Computed values

Compound & Symmetry & Functional & Result \\
\hline
La₃P₂Te & #164 & r²SCAN+rVV10 & L* value 61; CIELAB a* -1; CIELAB b* (+ yellow, − blue) -3; C* 3 \\
zeta-O₅V₂ & - & r2SCAN & 3d orbital population per V atom (occupied states) 2.9; centroid of the occupied V 3d PDOS (E_VBM = 0) -3.21 eV; 2p orbital population per O atom (occupied states) 4.7; centroid of the occupied O 2p PDOS (E_VBM = 0) -2.39 eV \\
C₁₂H₃₀I₄N₂ & #12 & r²SCAN+rVV10 & zz component of the N electric-field-gradient tensor in its principal axis system 0.134 ×10²¹ V/m²; asymmetry parameter of the electric field gradient at N 0.58; N quadrupolar coupling constant C_Q (absolute value) 0.066 MHz; highest-frequency N NQR line 0.059 MHz \\
olivine-type GeMg₂S₄ & - & r2SCAN & calculated bandgap energy 2.8 eV \\